First-principles data

compound & symmetry & case & theory & result \\
\hline
orthorhombic ordered ZnSb0.5As0.5 & P212121, No. 19 & temperature: 300 & Boltzmann equation in r²SCAN+rVV10 & κ_l,avg (300 K, phonon BTE, r2SCAN) 2.15 W m-1 K-1; lattice contribution to the thermal conductivity along the least conducting axis at 300 K, calculated by solving the BTE with the r²SCAN functional 1.95 W m-1 K-1; lattice thermal conductivity anisotropy ratio κ_max/κ_min at 300 K (BTE, r2SCAN) 1.18; mean relative phonon linewidth at 300 K (BTE, r2SCAN) 4.20 %; r2SCAN BTE coherent share of κ_lat at 300 K 9.00 % \\
monoclinic Pd2TiO6 & P21/m, No. 11 & temperature: 300 & Boltzmann equation in r²SCAN & κ_l,avg (300 K, phonon BTE, r2SCAN) 22.64 W m-1 K-1; κ_lat along the lowest-conductivity axis (T = 300 K, r²SCAN) 6.82 W m-1 K-1; κ_ph anisotropy (most conductive over least conductive direction) at T = 300 K in r2SCAN 6.6; mean relative phonon linewidth at 300 K (r2SCAN) 1.5 %; r2SCAN BTE coherent share of κ_lat at 300 K 2.04 % \\